Simulation summary

r2SCAN+U gives CrBiLaO6 (space group Cc) a shear modulus of 48 GPa and a Young's modulus of 129 GPa.
r2SCAN+rVV10 gives ScCuBaTe3 (space group Cmcm) a shear modulus of 25.7 GPa, a Young's modulus of 64.7 GPa, a Poisson ratio of 0.26, a density of 6.01 g/cm³, a hydrostatic bulk modulus of 44.9 GPa and a universal anisotropy index of 0.63.
r2SCAN+rVV10 gives Sc2SrTe4 (space group Cmcm) a shear modulus of 24.7 GPa, a Young's modulus of 63.4 GPa, a Poisson ratio of 0.29, a density of 5.32 g/cm³, a hydrostatic bulk modulus of 49.3 GPa and a universal anisotropy index of 0.51.
DFT-r2SCAN gives HfScN (space group P3m1) a shear modulus of 72.8 GPa, a Young's modulus of 186 GPa, a Poisson ratio of 0.28, a density of 8.36 g/cm³, a hydrostatic bulk modulus of 138 GPa and a universal anisotropy index of 2.5.
DFT-r2SCAN predicts that ZrHf2C2 (space group R-3m) has a shear modulus of 71 GPa and a Young's modulus of 186 GPa.
DFT-r2SCAN gives ScZr3Mo8 (space group R3m) a shear modulus of 62.3 GPa, a Young's modulus of 169 GPa, a Poisson ratio of 0.35, a density of 8.27 g/cm³, a hydrostatic bulk modulus of 190 GPa and a universal anisotropy index of 0.06.
DFT-r2SCAN gives L21 HfCo2Si a shear modulus of 90 GPa and a Young's modulus of 236 GPa.
DFT-r2SCAN predicts that CuCaSrO3 (space group Imm2) has a shear modulus of 64.3 GPa, a Young's modulus of 163 GPa, a Poisson ratio of 0.26, a density of 4.92 g/cm³, a hydrostatic bulk modulus of 112 GPa and a universal anisotropy index of 0.51.
DFT-r2SCAN gives conichalcite (CaCuAsO5H) a shear modulus of 44.7 GPa, a Young's modulus of 115 GPa, a Poisson ratio of 0.29, a density of 4.34 g/cm³, a hydrostatic bulk modulus of 91.1 GPa and a universal anisotropy index of 0.24. In experiments on CaCuAsO5H (P212121), the density is 4.33 g/cm³ (conichalcite, single crystal, natural crystal, minor V for As).
DFT-r2SCAN gives Bi2IrMg6 (space group P-62m) a shear modulus of 9.1 GPa, a Young's modulus of 25.8 GPa, a Poisson ratio of 0.41, a density of 6.11 g/cm³, a hydrostatic bulk modulus of 49.0 GPa and a universal anisotropy index of 4.5.
DFT-r2SCAN gives Ir2CeB2C (space group I4/mmm) a shear modulus of 79.4 GPa, a Young's modulus of 214 GPa, a Poisson ratio of 0.35, a density of 12.2 g/cm³, a hydrostatic bulk modulus of 238 GPa and a universal anisotropy index of 1.1.
r2SCAN+U gives CaV4O10 (space group Pmm2) a shear modulus of 35.8 GPa, a Young's modulus of 89.8 GPa, a Poisson ratio of 0.26, a density of 3.45 g/cm³, a hydrostatic bulk modulus of 41.9 GPa and a universal anisotropy index of 2.6.